| compound | space group | functional | permittivity at 633 nm (ε1) | permittivity at 633 nm (ε2) |
|---|---|---|---|---|
| L12 ScIr3 | Pm-3m | r²SCAN | -9.7 | 31 |
| C49-titanium disilicide | - | r²SCAN | 9.1 | 25 |
| La2Ni4InP3 | P-4m2 | r²SCAN | 5.3 | 15 |
| Y3MgRhIr2Sn2 | Amm2 | r²SCAN | 0.89 | 15 |
| Sc2Sn3 | Fdd2 | r²SCAN | -2.8 | 26 |
| Pd5Cu2Au5 | C2/m | r²SCAN | -7.7 | 16 |
| YMgSi2 | I41/amd | r²SCAN | 2.5 | 21 |
| Ta3WCr8 | P3m1 | r²SCAN | 12 | 37 |